DFT results

Ru$_{2}$PtCoSi$_{5}$ (P3m1) was studied in OFR2, where its average DOS within approximately ±0.2 eV of the Fermi level equals 0.427 states/eV per atom.
CuPd$_{3}$La$_{4}$ (Pmm2) was studied in r2SCAN, where its unscreened Drude ħω_p equals 4.16 eV, its minimum unscreened ħω_p over polarizations equals 3.49 eV, its energy of the lowest plasmon mode equals 10.82 eV, its plasmonic quality factor −ε$_{1}$/ε$_{2}$ at 633 nm equals 0.13, its α$_{s}$ (opaque sample) equals 44 % and its T$_{lum}$ (film thickness 10 nm) equals 34 %.
Within vdW-DF2, Li$_{6}$SbO$_{5}$I (F-43m) is found to have a V/N of 14 A^3/atom.
Within r2SCAN, half-Heusler PbNiTi is found to have an average electron effective mass of 0.86 m_e.
The (211) surface of Ca3Ir4Si4 (I-43m) (ending in Si over 2 Si and, on the other side, ending in CaIrSi over 2 Ir) was studied in r2SCAN, where its mean surface excess energy per unit area equals 1.58 J m-2 and its average isotropic surface stress (positive = tensile) equals 0.8 N/m.
AgRu$_{2}$La$_{4}$ (P1) was studied in r2SCAN, where its plasma frequency equals 1.36 eV, its v$_{F}$,rms equals 1.62 ×10⁵ m/s, its figure of merit ρ$_{0λ}$ equals 46.4 ×10⁻¹⁶ Ω m², its minimum plasma frequency equals 1.29 eV, its largest principal plasma frequency equals 1.43 eV and its resistivity × MFP along the best axis equals 41.6 ×10⁻¹⁶ Ω m².
Zr$_{2}$Hf$_{2}$N$_{3}$ (201) (C2/m) was studied in PBEsol, where its work function φ equals 3.5 eV.
NbCrCo (Imma) was studied in BEEF-vdW, where its V/N equals 13 A^3/atom.
Within r2SCAN, CoZr$_{2}$H$_{5}$ (P4/ncc) is found to have an interband ε$_{2}$ at 3 eV of 11 and an interband ε$_{2}$ at 5 eV of 5.9.
Within r2SCAN, hexagonal Mn$_{3}$Ge (10-10) (P6$_{3}$/mmc) (outermost layer MnGe, subsurface 2 Mn) is found to have a work function φ of 4.2 eV.
tetragonal WNiSr$_{2}$O$_{6}$ was studied in r²SCAN+U and HSE06, where its wavenumber of the most intense infrared band equals 620 cm^-1, its integrated IR intensity (strongest peak) equals 2818 km/mol, its total IR intensity equals 9956 km/mol and its max. polar LO freq. equals 768 cm^-1.
Within r²SCAN+U, Ca8La8Fe8Sn7RuO48 (P1) is found to have a calculated density of 6.01 g/cm³ and a decomposition energy ΔE$_{d}$ (compound minus competing phases) of 30 meV per atom.
Within HSEsol, BaIn2B2O7 (Cmcm) (on the lattice of BaGa2B2O7) is found to have a theoretical band-gap energy of 4.6 eV.
Within r²SCAN+rVV10 shifted to the HSE06 gap, C$_{10}$H$_{10}$N$_{4}$S (P-1) is found to have a refractive index extrapolated to infinite wavelength of 1.89, a high-frequency dielectric constant ε$_{∞}$ of 3.57, an index of refraction n for 589 nm light of 1.98, a long-wavelength birefringence of 0.562, an optical birefringence at 589 nm of 0.688 and an Abbe number V$_{d}$ of 11.
Bi$_{2}$Sc$_{3}$Sb (Immm) was studied in r²SCAN+rVV10, where its mean Bader basin volume V$_{Bader}$ of Sc equals 12.5 Å3, its mean Bader basin volume V$_{Bader}$ of Bi equals 40.2 Å3 and its mean Bader basin volume V$_{Bader}$ of Sb equals 39.4 Å3.
Within r2SCAN, Ba2Cu2NpS5 (C2/m) is found to have a maximum integrated spin magnetization within an atomic sphere of 3.00 μ_B.
Within r2SCAN, Ag$_{3}$PO$_{4}$ (Pmn2$_{1}$) is found to have an electron DOS mass m$_{de}$ of 0.42 m_e, a CB effective density of states at room temperature of 6.8e+18 cm⁻³, a splitting between the lowest and second-lowest conduction bands of 2.68 eV, a m$_{h}$* of 3.9 m_e, a valence-band density-of-states effective mass of 7.1 m_e and a N$_{V}$ (300 K) of 4.7e+20 cm⁻³.
fcc nickel (111) on cubic beryllium selenide (111)A was studied in r²SCAN+rVV10 with HSE06 band edges (remark: this method failed a lab check: a barrier's change between two metals on one substrate), where its n-type Schottky barrier height equals 1.52 eV and its p-type Schottky barrier height equals 1.81 eV.
Within G₀W₀@r²SCAN, with the vacuum from r²SCAN, HgSrAs$_{2}$O$_{7}$ (010) (P-1) is found to have an EA (G0W0, most stable surface) of 4.44 eV and an E$_{vac}$ − E$_{VBM}$ (G0W0, lowest-energy surface) of 8.38 eV.
In$_{2}$Ba$_{2}$O$_{5}$ (C2/m) was studied in r2SCAN, where its α$_{e}$ equals 1.74, its e⁻ polaron binding energy equals 89 meV, its effective mass of the electron polaron equals 0.46 m_e and its averaged LO-phonon energy E$_{LO}$ equals 50 meV.
ZnCu$_{2}$Sc$_{2}$ (Immm) was studied in r2SCAN, where its scandium 3d occupation number per atom equals 2.0, its barycentre of the filled part of the Sc 3d band referenced to the Fermi energy equals -1.87 eV, its copper 3d occupation number per atom equals 9.7, its barycentre of the filled part of the Cu 3d band referenced to the Fermi energy equals -3.64 eV, its zinc 3d occupation number per atom equals 9.9 and its barycentre of the filled part of the Zn 3d band referenced to the Fermi energy equals -7.32 eV.
Mg8In3Bi2 (Cmmm) was studied in r2SCAN, where its average interband contribution to Im(ε) in the 800–2500 nm range equals 27.
Within r2SCAN, LiCm2RuO6 (P21/c) is found to have an E$_{f}$ of -2.6 eV per atom.
Within r2SCAN, BaLa2CdO5 (I4/mcm) is found to have a mean Bader basin volume V$_{Bader}$ of Ba of 24.2 Å3, a mean Bader basin volume V$_{Bader}$ of La of 17.8 Å3, a mean Bader basin volume V$_{Bader}$ of Cd of 16.0 Å3 and a mean Bader basin volume V$_{Bader}$ of O of 14.4 Å3.
Within r2SCAN, SnHf$_{6}$Sb (Pm-3) is found to have a V/N of 21 A^3/atom.
V3NiIr2Ga2Al (Amm2) was studied in r2SCAN, where its electric field gradient V$_{zz}$ at Ni equals -3.94 ×10²¹ V/m², its electric field gradient asymmetry η at the nickel nucleus equals 0.05, its size of the Ni NMR quadrupolar coupling C$_{Q}$ equals 15.4 MHz, its highest pure quadrupole resonance frequency of nickel equals 7.71 MHz, its electric field gradient V$_{zz}$ at Ga equals 6.02 ×10²¹ V/m² and its electric field gradient asymmetry η at the gallium nucleus equals 0.36.
Within r²SCAN+rVV10, Rb2DyYTe4 (P2/m) is found to have a mean Bader basin volume V$_{Bader}$ of Rb of 29.6 Å3, a mean Bader basin volume V$_{Bader}$ of Dy of 18.1 Å3, a mean Bader basin volume V$_{Bader}$ of Y of 16.6 Å3 and a mean Bader basin volume V$_{Bader}$ of Te of 49.9 Å3.
Within r2SCAN, TiBa$_{2}$SiP$_{4}$ (I-42d) is found to have a calculated density of 2.64 g/cm³, a decomposition energy ΔE$_{d}$ (compound minus competing phases) of 197 meV per atom and an E$_{coh}$ per atom of 4.27 eV per atom.
Within MS-B86bl, Mn2P (P4/nmm) (remark: not the ground state) is found to have a net spin moment of 1.6 μB/atom.
Within r2SCAN, AlAuNb$_{6}$ (Pm-3) is found to have a Fermi-level density of states of 1.35 per eV per atom.
Within G0W0 with spin-orbit coupling, monoclinic ScBiO$_{3}$ is found to have a theoretical band-gap energy of 4.0 eV.
Within r²SCAN+rVV10, Ir$_{2}$BaF$_{12}$ (P-1) is found to have an elastic modulus c$_{24}$ of 3.8 GPa, an elastic modulus c$_{25}$ of -2.0 GPa, an elastic modulus c$_{26}$ of -3.9 GPa, an elastic modulus c$_{34}$ of -5.9 GPa, an elastic modulus c$_{35}$ of 2.0 GPa and an elastic modulus c$_{36}$ of 4.2 GPa.